As1 Ir1 La4 Se2 (P2/m) by r²SCAN+rVV10 -> field gradient Vzz (As) -3.89 ×10²¹ V/m², field gradient's asymmetry (As) 0.66, quadrupole coupling size (As) 29.2 MHz, highest NQR line (As) 15.6 MHz